{"formula": "Cu2HgO4", "sg": "No. 88", "case": "spin-unpolarized", "xc": "r²SCAN+rVV10", "ΔEf [eV per atom]": -0.62}
{"formula": "Cd3PbSe4", "sg": "Pmmm", "xc": "MS-PBEl", "ΔEf [eV per atom]": -0.43}
{"formula": "CsLiZnO2", "sg": "No. 119", "xc": "MACE-MPA-0+D3(BJ) (machine-learned potential)", "ΔEf [eV per atom]": -1.67}
{"formula": "AlSb", "xc": "DFT (r2SCAN)", "ΔEf [eV per atom]": -0.27, "measured": "formation enthalpy = -12.44 kcal/mol (sphalerite, 298 K, extrapolated from 800 K with constant ΔCp, solid-electrolyte emf)"}
{"formula": "Li5MgZnAs3", "sg": "No. 156", "xc": "DFT (r2SCAN)", "ΔEf [eV per atom]": -0.76}
{"formula": "Hf2Co2Zn3", "sg": "No. 12", "xc": "DFT (r2SCAN)", "ΔEf [eV per atom]": -0.21}
{"formula": "CdHg2Zn3Se6", "sg": "Pmm2", "xc": "PBEsol+D3(BJ)", "remark": "doubtful: it includes the strain energy of another functional's geometry", "ΔEf [eV per atom]": -0.41}
{"formula": "KHF2", "sg": "No. 194", "xc": "SevenNet-0 (machine-learned potential)", "ΔEf [eV per atom]": -2.29, "measured": "KHF2 (tetragonal, I4/mcm): formation enthalpy = -920.1 kJ/mol (298 K)"}
{"formula": "AlNbO3", "sg": "P2/c", "xc": "DFT (r2SCAN)", "ΔEf [eV per atom]": -2.87}
{"formula": "Ir3Ge7-type Mo3Sb7", "xc": "PBE0", "ΔEf [eV per atom]": -0.05}
{"formula": "K2CaCl4", "sg": "I4/mmm", "xc": "hybrid DFT (HSE06)", "ΔEf [eV per atom]": -2.25}
{"formula": "Cu6Zn5Ga", "sg": "No. 65", "xc": "DFT (r2SCAN)", "ΔEf [eV per atom]": -0.11}
{"formula": "Y2Fe2Rh2IrB4", "sg": "No. 69", "xc": "DFT (r2SCAN)", "ΔEf [eV per atom]": -0.60}
{"formula": "Ag2HfCl6", "sg": "No. 162", "case": "freestanding sheet, 1 monolayer", "xc": "r²SCAN+rVV10", "ΔEf [eV per atom]": -1.45}
{"formula": "rutile-type ZnF2", "xc": "DFT (r2SCAN)", "ΔEf [eV per atom]": -2.59, "measured": "formation enthalpy = -764.4 kJ/mol, or -2.641 eV/atom (298 K, fluorine bomb calorimetry)"}
{"formula": "VNi2Si", "sg": "No. 11", "xc": "SevenNet-l3i5 (machine-learned potential)", "ΔEf [eV per atom]": -0.40}
{"formula": "ZrNiSi2", "sg": "No. 99", "xc": "DFT (LDA)", "ΔEf [eV per atom]": -0.61}
{"formula": "Pt2Te", "sg": "No. 194", "xc": "DFT (PBEsol)", "ΔEf [eV per atom]": -0.16}
{"formula": "wulfenite (PbMoO4)", "sg": "I41/a", "xc": "rVV10", "ΔEf [eV per atom]": -2.02, "measured": "formation enthalpy = -1051.9 kJ/mol, or -1.817 eV/atom (wulfenite, 298.15 K)"}
{"formula": "HBO2", "sg": "No. 4", "xc": "DFT (r2SCAN)", "ΔEf [eV per atom]": -1.97, "measured": "HBO2 (phase not stated): formation enthalpy = -794.25 kJ/mol (298.15 K)"}
{"formula": "RbClO3", "sg": "R3m", "xc": "revPBE+D3", "ΔEf [eV per atom]": -0.77, "measured": "formation enthalpy = -392.4 kJ/mol (298 K)"}
{"formula": "Ba3Ni7C2", "sg": "No. 166", "xc": "DFT (r2SCAN)", "ΔEf [eV per atom]": 0.13}
{"formula": "Fr2Rb5O2Br3", "sg": "I4/mmm", "xc": "r²SCAN+rVV10", "ΔEf [eV per atom]": -1.57}
{"formula": "CeUSb2", "sg": "No. 123", "xc": "DFT (r2SCAN)", "ΔEf [eV per atom]": -1.01}